DFT results

Q: What does DFT (r2SCAN) give for Pd₁₂Cu₃Au in No. 123?
A: The real part of the dielectric function at 633 nm is -13 and the absorptive part ε2 of the complex permittivity for 633 nm light is 18.